Simulation summary

| formula | symmetry | theory | remark | result |
|---|---|---|---|---|
| fcc Co | - | PW91 | - | volume of the conventional unit cell (4 atoms) 43.49 Å³; volume per atom 10.87 Å³ |
| CdMg₅S₄Te₂ | P3m1 | DFT-HSE06 | - | volume of the conventional unit cell 317.4 Å³; number of formula units Z 1; volume per atom 26.45 Å³ |
| L10 NiPd | - | DFT-r2SCAN | doubtful | volume of the conventional unit cell (Z = 1) 25.87 Å³ |
| KNaCaPb | F-43m | DFT-r2SCAN | - | volume of the conventional unit cell 505.4 Å³; number of formula units Z 4 |
| Br₃I₃K₂S | Fmm2 | DFT-PBEsol | - | volume of the conventional unit cell (Z = 4) 1200 Å³ |
| Cr₂MgPt₉ | P4/mmm | DFT-r2SCAN | - | volume of the conventional unit cell 178.8 Å³; number of atoms in the cell 12; volume per atom 14.90 Å³ |
| Nb₅Ti₄ | P3̄m1 | SG4 | - | volume of the conventional unit cell (9 atoms) 152.6 Å³ |
| CoRbSe₃Zr | P2₁/m | r2SCAN+rVV10 | - | volume of the conventional unit cell (12 atoms) 309.0 Å³ |
| rhombohedral Bi | R-3m | DFT-PBEsol | - | volume of the conventional unit cell (hexagonal axes) 206.5 Å³; number of atoms in the cell 6 |
| Ca3ZnMnO6 | R-3c | PBE+U | - | volume of the conventional unit cell (hexagonal axes) 788.7 Å³; number of formula units Z 6 |
| AlPt₇ | Fm3̄m | DFT-HSE06 | - | volume of the conventional unit cell 478.4 Å³; number of formula units Z 4 |
| Cd₂HgSe₄Zn | Amm2 | DFT-r2SCAN | - | volume of the conventional unit cell (16 atoms) 439.1 Å³ |
| AlO₄V | Fd3̄m | DFT-PBEsol | - | volume of the conventional unit cell (Z = 8) 526.7 Å³ |
| F₆PbPd | R3̄ | HSE12s | doubtful: it relaxed to a cell whose proportions differ from the given one's by over 8% | volume of the conventional unit cell (hexagonal axes) 451.9 Å³; number of formula units Z 3 |
| AsAuGd | Pnma | PBE+U | - | volume of the conventional unit cell (12 atoms) 260.6 Å³ |
| InO₃Sc | R3̄ | r2SCAN+rVV10 | - | volume of the conventional unit cell (hexagonal axes) 363.5 Å³; number of atoms in the cell 30; volume per atom 12.12 Å³ |
| In₇P₈Tl | F4̄3m | r2SCAN+rVV10 | - | volume of the conventional unit cell 1647 Å³; number of atoms in the cell 64 |
| Ta3MoB4 | Pmm2 | DFT-r2SCAN | - | volume of the conventional unit cell (8 atoms) 87.92 Å³ |
| rhombohedral CNi₃ | - | DFT-r2SCAN | - | volume of the conventional unit cell (hexagonal axes, Z = 6) 229.9 Å³ |
| BCT-OZn | - | vdW-DF | - | volume of the conventional unit cell (Z = 4) 106.8 Å³ |
| NiPt₃Se₈ | R3̄m | r2SCAN+rVV10 | - | volume of the conventional unit cell (hexagonal axes) 786.2 Å³; number of atoms in the cell 36 |
| Ag₁₀Te | Cmcm | r2SCAN+rVV10 | - | volume of the conventional unit cell (Z = 8) 1605 Å³ |
| NaC2S2 | C2/m | DFT-PBEsol | - | volume of the conventional unit cell (20 atoms) 433.3 Å³; volume per atom 21.66 Å³ |
| Hg₅S₃Se₂ | I4̄m2 | DFT-PBEsol | - | volume of the conventional unit cell 537.6 Å³; number of atoms in the cell 20 |
| Ge₃Si | P4̄m2 | Tersoff (force field) | - | volume of the conventional unit cell 87.74 Å³; number of atoms in the cell 4; volume per atom 21.93 Å³ |
| ZnBe5Te6 | P3m1 | DFT-r2SCAN | - | volume of the conventional unit cell (Z = 1) 283.3 Å³ |
| Sc2BiRuO6 | R3 | DFT-PBEsol | - | volume of the conventional unit cell (hexagonal axes, Z = 3) 364.1 Å³; volume per atom 12.13 Å³ |
| CsPdPu₂S₄ | Cmcm | DFT-r2SCAN | - | volume of the conventional unit cell 818.2 Å³; number of atoms in the cell 32 |
| HfSc3Ta4Ga4 | I4mm | DFT-HSE06 | - | volume of the conventional unit cell 463.5 Å³; number of formula units Z 2 |
| BrCl₃Hf₂Se₄ | P1 | r2SCAN+D3(BJ) | - | volume of the conventional unit cell 257.4 Å³; number of formula units Z 1; volume per atom 25.74 Å³ |
| NaRbS₄Sc₂ | P6̄m2 | WC | - | volume of the conventional unit cell 173.1 Å³; number of formula units Z 1 |
| AlNiRuTa | P4mm | AM05 | - | volume of the conventional unit cell 54.88 Å³; number of atoms in the cell 4; volume per atom 13.72 Å³ |